Computed values

In experiments on Ga2Se3 (phase not stated), the cohesive energy is 3.37 eV per atom (heats of formation).
Task: estimate the r2SCAN+rVV10 result for Ga₂Se₃ [P3m1].
Answer: density 5.35 g/cm3 and cohesive energy of the solid 3.45 eV/atom

Q: What does r2SCAN give for YPt₂ [Imma]?
A: The density is 13.25 g/cm3, the cohesive energy of the solid is 6.25 eV/atom and the total DOS at the Fermi energy is 0.49 per eV per atom.